Calculated properties

With r²SCAN+rVV10, we obtain for LaBiRuO5 (P21/c) a volume of the unit cell of 408.0 Å³, a number of atoms in the cell of 32 and a volume per atom of 12.75 Å³.